DFT results

1. Ca3Sc2S5 (R-3m, no. 166), wavelength: 555, thickness: 200: r2SCAN reflectance difference between polarizations at 555 nm 15 points
2. Ca3LaY2Se2S3I2 (R3m): r2SCAN+rVV10 reflectance difference between polarizations at 555 nm 0 points